Crystal; Symmetry; Case; Functional; Electronic heat capacity coefficient γ [mJ/(mol K²)]
CoN2; P21/c; on the lattice of IrN2; PBEsol+DMFT; 13.572